First-principles data

Crystal  Space group  System  Theory  Result
La5Sc4Ag4  I4/m  -  r²SCAN  density of states at the Fermi energy 0.81 per eV per atom
MgHg2CdS4  I-42m  electrons  r2SCAN+SOC  Seebeck coefficient S at room temperature and doping concentration 1e+18 cm⁻³ -252 μV/K; Seebeck coefficient S at room temperature and doping concentration 1e+19 cm⁻³ -94 μV/K; Seebeck coefficient S at room temperature and doping concentration 1e+20 cm⁻³ -26 μV/K